Calculated properties

Q: What does HSEsol give for tetragonal CuInTe2 (space group I-42d, #122)?
A: The unit cell volume is 470.9 Å³, the number of formula units Z is 4 and the volume per atom is 29.43 Å³.

Q: What does mBEEF give for Heusler FeCo2Ga?
A: The cell volume (16 atoms) is 181.0 Å³.

Q: What does MACE-MPA-0 (machine-learned potential) give for trirutile MgBi2O6?
A: The unit cell volume (Z = 2) is 240.6 Å³.

Task: estimate the r2SCAN+rVV10 result for monoclinic RaB2O4 (space group C2/m, #12).
Answer: conventional cell volume 348.6 Å³ and number of atoms in the cell 28

Task: estimate the r2SCAN+D3 result for orthorhombic EuCdGeSe4 (space group Ama2, #40).
Answer: unit cell volume (28 atoms) 750.1 Å³

Q: What does r2SCAN give for Cs3Mn3InAsF9 (space group P-421m)?
A: The cell volume V is 1198 Å³ and the number of formula units Z is 4.

Task: estimate the r2SCAN+U result for rhombohedral Ni3MnFeGaO8 (space group R3m, #160).
Answer: volume of the unit cell (hexagonal axes, 42 atoms) 425.0 Å³

Q: What does r2SCAN give for trigonal In3AlP3As (space group P3m1, #156)?
A: The volume of the unit cell (8 atoms) is 199.9 Å³ and the volume per atom is 24.99 Å³.

Q: What does CHGNet 0.3.0+D3(BJ) (machine-learned potential) give for wurtzite AlN?
A: The unit cell volume is 41.57 Å³ and the number of atoms in the cell is 4.

Task: estimate the r2SCAN result for trigonal Co3NiSn2 (space group P3, #143).
Answer: unit-cell volume (Z = 5) 461.4 Å³

Q: What does MACE-MPA-0 (machine-learned potential) give for orthorhombic GaAl2Sb3 (space group Imm2, #44)?
A: The conventional cell volume is 358.6 Å³ and the number of atoms in the cell is 12.

Q: What does r2SCAN give for monoclinic Li5Ag5Sc6In4O20 (space group C2/m, #12)?
A: The unit-cell volume (Z = 2) is 981.6 Å³.

Task: estimate the r2SCAN result for LuScIn2N4 (space group P2/m).
Answer: conventional cell volume 100.6 Å³ and number of atoms in the cell 8

Q: What does SevenNet-0 (machine-learned potential) give for monoclinic Sc3Au2Zn4 (space group C2/m, #12)?
A: The cell volume (Z = 2) is 327.8 Å³ and the volume per atom is 18.21 Å³.

Q: What does HSE06 give for tetragonal MgZn3O4 (space group I4/mmm, #139)?
A: The cell volume is 154.4 Å³ and the number of formula units Z is 2.

Task: estimate the SevenNet-0 (machine-learned potential) result for CuGaSSe (space group Cc).
Answer: volume of the conventional unit cell 332.2 Å³ and number of atoms in the cell 16

Task: estimate the r2SCAN result for Mg5AgGa2 (space group Pbam).
Answer: cell volume (16 atoms) 307.2 Å³

Task: estimate the vdW-DF-C09 result for rhombohedral NaIBr6 (space group R-3, #148).
Answer: cell volume (hexagonal axes, Z = 3) 710.5 Å³

Task: estimate the HSE06 result for monoclinic Sc4AlSeS2 (space group P2/m, #10).
Answer: volume of the unit cell 154.5 Å³, number of formula units Z 1 and volume per atom 19.31 Å³

Task: estimate the r2SCAN+rVV10 result for TbHoCl3 (space group C2/m).
Answer: unit cell volume (Z = 4) 504.8 Å³

Task: estimate the r2SCAN result for hexagonal LiSrP (space group P63/mmc, #194).
Answer: volume of the conventional unit cell 133.3 Å³, number of atoms in the cell 6 and volume per atom 22.22 Å³

Q: What does MACE-MPA-0 (machine-learned potential) give for trigonal YInSn (space group P3m1, #156)?
A: The volume of the conventional unit cell is 82.18 Å³ and the number of formula units Z is 1.

Q: What does PET-OMat-S (machine-learned potential) give for BaPd2Sb2 (space group P4/mmm)?
A: The unit-cell volume is 129.7 Å³ and the number of formula units Z is 1.

Task: estimate the PET-OMat-S (machine-learned potential) result for B2 AuZn (space group Pm-3m).
Answer: cell volume V (2 atoms) 32.33 Å³

Q: What does PBEsol give for Ga4AlAsSb4 (space group Imm2)?
A: The volume of the unit cell is 549.9 Å³ and the number of formula units Z is 2.

Task: estimate the PET-OMAD-S (machine-learned potential) result for NaCl-type SnP.
Answer: unit cell volume (Z = 4) 167.3 Å³ and volume per atom 20.92 Å³

Task: estimate the PBEsol result for trigonal TaNb2VC4 (space group P3m1, #156).
Answer: cell volume V 96.40 Å³ and number of formula units Z 1

Q: What does r2SCAN+rVV10 give for rhombohedral Ba7SrTi8O24 (space group R3m, #160)?
A: The unit cell volume (hexagonal axes) is 1525 Å³ and the number of atoms in the cell is 120.

Task: estimate the EAM (force field) result for tetragonal TaW7 (space group P4/mmm, #123).
Answer: conventional cell volume (Z = 1) 128.4 Å³ and volume per atom 16.05 Å³

Q: What does r2SCANh give for trigonal KBa2Nb2MoO9 (space group P-3m1, #164)?
A: The volume of the conventional unit cell is 200.4 Å³ and the number of formula units Z is 1.

Q: What does r2SCAN+U give for triclinic Fe5Ge3O12 (space group P1, #1)?
A: The unit cell volume is 202.0 Å³ and the number of formula units Z is 1.

Q: What does PBE+U give for cubic La2FeAlO6 (space group Fm-3m, #225)?
A: The volume of the conventional unit cell is 464.6 Å³ and the number of formula units Z is 4.